First-principles data

At the r2SCAN level, ZrNi12In3 (P4/mmm) shows a magnetisation of 0.14 T and a spin polarisation at Fermi level of -71 %.